compound & space group & case & method & highest power factor over relaxation time (300 K) [×10¹⁰ W/(m K² s)] & highest power factor over relaxation time (600 K) [×10¹⁰ W/(m K² s)] & highest power factor over relaxation time (900 K) [×10¹⁰ W/(m K² s)] \\
\hline
ordered AgInTe₁.₅Se₀.₅ & C2, #5 & hole transport & HSE06 + SOC & 5.4 & 16 & 30 \\